Calculated properties

## MnCo4Ga3 (Pmmm)
r2SCAN results
Bader partial charge averaged over Mn sites: 0.55 e
Bader partial charge averaged over Co sites: -0.33 e
Bader partial charge averaged over Ga sites: 0.26 e

## Li2Pd(IO3)6 (P3)
r2SCAN results
Bader partial charge averaged over Li sites: 0.92 e
Bader partial charge averaged over Pd sites: 1.59 e
Bader partial charge averaged over I sites: 2.70 e
Bader partial charge averaged over O sites: -1.09 e

## Fe2MgCuBa2F14 (C2/c)
r2SCAN+U results
Bader partial charge averaged over Ba sites: 1.76 e
Bader partial charge averaged over Cu sites: 1.45 e
Bader partial charge averaged over Mg sites: 1.82 e
Bader partial charge averaged over Fe sites: 2.13 e
Bader partial charge averaged over F sites: -0.79 e

## K4La3US8 (R-3m)
r2SCAN+rVV10 results
Bader partial charge averaged over K sites: 0.81 e
Bader partial charge averaged over La sites: 1.90 e
Bader partial charge averaged over U sites: 1.97 e
Bader partial charge averaged over S sites: -1.36 e